- C7H8OS2 (Pca21): r2SCAN+rVV10 splitting of the top two valence bands 0.00 eV
- Mg3HgS4 (P-43m), F on S's site: r2SCAN with HSE06 band edges E_ZPL (hole capture, initial charge -1) 1.95 eV, E_rel (h⁺ capture at q = -1) 0.95 eV, mean phonon energy ħω for hole capture at q = -1 21 meV, classical barrier for nonradiative hole capture in charge state -1 0.27 eV, Eem (radiative h⁺ capture, initial charge -1) 1.00 eV, emission linewidth at 300 K for hole capture by the -1 charge state 0.54 eV
- Sc5FeAg4 (P4/mmm, tetragonal): PET-OMat-S (machine-learned potential) bulk elastic modulus 84 GPa
- NiGeTe (Pmn2_1, orthorhombic): DFT (r2SCAN) ρ × λ (worst axis) 27.5 ×10⁻¹⁶ Ω m²
- ZnAlAsS (R3m, rhombohedral), temperature: 900, bands: hse06, doping: 20: Boltzmann transport at a constant relaxation time (r2SCAN's bands fitted to HSE06's, with spin-orbit coupling) thermopower at 900 K for electron doping of 10²⁰ cm⁻³ within the constant scattering time approximation -135 μV K⁻¹, transport effective mass of electrons for n = 10²⁰ cm⁻³ at 900 K 0.29 m0, complexity factor (n-type, 10²⁰ carriers/cm³, 900 K) 1.5, n-type PF_max (900 K, τ = 10 fs) 37.2 μW/(cm K²), (S²σ)_max for electron doping along the highest-PF axis (CRTA, τ = 10 fs, T = 900 K) 41.2 μW/(cm K²), n-type power factor anisotropy at 900 K (best-axis peak over worst-axis value at the same doping) 1.4
- Ti2Ni2CuAl5 (P4/mbm): DFT (r2SCAN) interband contribution to ε2 at 3 eV 17, interband contribution to ε2 at 5 eV 9.9
- CuV2Se4 (C2/m, monoclinic): DFT (LDA) (remark: doubtful: it includes the strain energy of another functional's geometry) formation energy per atom -0.59 eV atom⁻¹
- Ni8PdPt6 (C2/m, monoclinic): DFT (r2SCAN) ⟨q_Bader⟩(Ni) 0.34 e, ⟨q_Bader⟩(Pd) -0.07 e, ⟨q_Bader⟩(Pt) -0.44 e
- Sc3RuCu2 (P4/mmm, tetragonal): SCAN (remark: doubtful: it includes the strain energy of another functional's geometry) formation energy per atom -0.52 eV atom⁻¹
- Ba2Ag(BO3)2 (C2/m, monoclinic): DFT (r2SCAN) E(VB) − E(VB−1) in the spin channel of the valence-band maximum 0.58 eV
- TiHfCAs (P6_3mc, hexagonal): PET-MAD-S 1.6 (machine-learned potential) atomic volume 14.5 Å^3/atom
- Cs3TmBi2S6 (C2/m, monoclinic): r2SCAN+rVV10 electric field gradient (EFG) Vzz at bismuth nuclei -1.00 ×10²¹ V/m², Bi quadrupolar asymmetry parameter ηQ 0.21, modulus of the bismuth nuclear quadrupole coupling e²Qq/h 10.2 MHz, frequency of the uppermost Bi NQR line 1.69 MHz
- tetrafluoroammonium tetrafluoroborate (Pbcm, orthorhombic): r2SCAN+rVV10 formation energy per atom -1.60 eV atom⁻¹
- SrThI6 (R-3, rhombohedral): hybrid DFT (HSE06) formation energy per atom -1.66 eV atom⁻¹
- Rb2GeTeSeS (C2/m): r2SCAN+rVV10 Te 5s-band center vs. VBM (occupied states) -9.74 eV, 5p-projected electron count per Te site in the occupied bands 4.7, Te 5p-band center vs. VBM (occupied states) -0.96 eV, 4p-projected electron count per Se site in the occupied bands 4.9, Se 4p-band center vs. VBM (occupied states) -1.40 eV, 3p-projected electron count per S site in the occupied bands 4.7
- CaPtAl4Ge2 (R-3m): DFT (r2SCAN) 5d-projected electron count per Pt site in the occupied bands 9.1, Pt 5d-band center vs. EF (occupied states) -4.48 eV, 3p-projected electron count per Al site in the occupied bands 2.0, Al 3p-band center vs. EF (occupied states) -4.00 eV, 4s-projected electron count per Ge site in the occupied bands 1.4, Ge 4s-band center vs. EF (occupied states) -8.36 eV
- ThRh2 (P6_3/mmc, hexagonal): DFT (r2SCAN) maximum phonon frequency 157 cm^-1, mean phonon frequency 101 cm^-1, Debye temperature θD from the average phonon frequency 193 K, maximum phonon gap 0 cm^-1, zero-point vibrational energy 18.7 meV per atom, constant-volume specific heat capacity at 298 K 0.167 J/(g K)
- Sr6SeS5 (C2/m, monoclinic), holes: r2SCAN with spin–orbit coupling Seebeck coefficient S at T = 300 K and doping concentration 1e+18 cm⁻³ 534 μV K⁻¹, Seebeck coefficient S at T = 300 K and doping concentration 1e+19 cm⁻³ 338 μV K⁻¹, Seebeck coefficient S at T = 300 K and doping concentration 1e+20 cm⁻³ 160 μV K⁻¹, Seebeck coefficient S at T = 300 K and doping concentration 1e+21 cm⁻³ 63 μV K⁻¹
- Ti3MnCu2Al3 (P-62m, hexagonal): DFT (r2SCAN) reflectance dip wavelength 400 nm, reflectivity at the dip 46 %
- BaSBr (Immm): hybrid DFT (HSE06) calculated minimum direct band gap 3.451 eV
- Cd4SnGeO8 (C2/m, monoclinic): MACE-MPA-0 (machine-learned potential) lowest optical phonon frequency at Γ (imaginary shown as negative) 67.73 cm^-1
- LaNiPdSbAs (P4/nmm, tetragonal): DFT (r2SCAN) bare Drude plasma energy 3.62 eV, lowest principal unscreened plasma frequency 3.35 eV, lowest plasmon energy 14.31 eV, αs (opaque sample) 47 %, visible light transmittance of a 10 nm film 31 %, hyperbolic bandwidth 0.00 eV
- WSe2(0001) deposited on CaPdF6(01-12): r2SCAN+rVV10 with HSE06 band edges Ev(WSe2) - Ev(CaPdF6) 3.71 eV, Ec(WSe2) - Ec(CaPdF6) 0.686 eV
- cubic diamond (carbon), I(C) defect, optimal growth conditions for forming the defect: r2SCAN with HSE06 band edges formation energy E_f of the defect with charge +3 for a Fermi level at the top of the valence band 19.01 eV, formation energy E_f of the defect with charge +2 for a Fermi level at the top of the valence band 19.80 eV, formation energy E_f of the defect with charge +1 for a Fermi level at the top of the valence band 21.81 eV, formation energy E_f of the defect with charge 0 for a Fermi level at the top of the valence band 25.43 eV, formation energy E_f of the defect with charge -1 for a Fermi level at the top of the valence band 30.04 eV
- quadruple perovskite CaCu3Mn4O12 (Im-3): DFT (r2SCAN) formation energy per atom -1.81 eV atom⁻¹
- monoclinic lanthanum vanadate, absolute temperature 600 K: DFT (r2SCAN) cubic-to-harmonic force ratio in percent at classical thermal displacements 21, 4ph percentage of the scattering rate of heat-carrying modes 17, percentage of lattice thermal conductivity from wave-like tunnelling 41
- CuPdAu7 (P-31m, trigonal): AM05 (remark: doubtful: it includes the strain energy of another functional's geometry) formation energy per atom -0.02 eV atom⁻¹
- AuCoP (P4/nmm, tetragonal), lattice fixed to that of RhCoP: r2SCAN+rVV10 D(E) averaged from about 0.2 eV below to about 0.2 eV above EF 0.716 states/eV per atom
- K2PtCl4(001) with a Na4OI2(001) overlayer: r2SCAN+rVV10 work of separation (WoS) 0.13 J m⁻², minimum distance across the interface d_min 3.46 Å, interfacial dipole shift 0.40 eV
- Sr3ZnN (Pm-3m, cubic): SevenNet-0 (machine-learned potential) formation energy per atom -0.41 eV atom⁻¹
- 2-manganese tetraphosphide: DFT (r2SCAN) αe 0.254, e⁻ polaron binding energy 13 meV, electron effective mass including polaronic renormalisation 1.2 m0, hole–LO-phonon Fröhlich coupling αh 0.265, h⁺ polaron binding energy 13 meV, effective mass of the hole polaron 1.3 m0
- lanthanum zirconate (C2/m, monoclinic), holes: r2SCAN with spin–orbit coupling Seebeck coefficient S at T = 300 K and doping concentration 1e+18 cm⁻³ 693 μV K⁻¹, Seebeck coefficient S at T = 300 K and doping concentration 1e+19 cm⁻³ 495 μV K⁻¹, Seebeck coefficient S at T = 300 K and doping concentration 1e+20 cm⁻³ 302 μV K⁻¹, Seebeck coefficient S at T = 300 K and doping concentration 1e+21 cm⁻³ 133 μV K⁻¹